Simulation summary

Crystal  Symmetry  System  Theory  Lattice thermal conductivity κ_L of an individual 100 nm crystallite along the a axis [W/(m·K)]  b-axis κ_ph within one 100 nm crystallite [W/(m·K)]  Lattice thermal conductivity κ_L of an individual 100 nm crystallite along the c axis [W/(m·K)]
BiZn2SbO6  R3  300 K  r2SCAN  1.6  1.6  1.2